Within r2SCAN, Y2RuO6 (P2_12_12_1, No. 19) is found to have a calculated energy band gap of 0.3 eV.